{"compound": "Rb3AgNi2F9", "space_group": "C2/m", "method": "r²SCAN+U", "energy above hull [meV/atom]": 8, "density [g/cm³]": 4.98}
{"compound": "Rb2CuCl3", "space_group": "Pnma", "method": "r²SCAN+rVV10", "energy above hull [meV/atom]": 5, "cohesive energy [eV/atom]": 3.36, "density [g/cm³]": 3.42}
{"compound": "CsRbNa2Br4", "space_group": "P2/m", "method": "r²SCAN+rVV10", "energy above hull [meV/atom]": 52, "cohesive energy [eV/atom]": 3.08, "density [g/cm³]": 3.60}
{"compound": "Li2BiPuS4", "space_group": "P2/m", "method": "r2SCAN", "energy above hull [meV/atom]": 7, "cohesive energy [eV/atom]": 3.94, "density [g/cm³]": 5.72, "formation energy with spin-orbit coupling [eV/atom]": -1.322}